orthorhombic Pd2SeS [Pmc2_1]; r²SCAN+rVV10; total magnetic moment per formula unit 0.00 μB
tetragonal Sc3VO [P4/mmm]; DFT (r2SCAN); total magnetic moment per formula unit 0.00 μB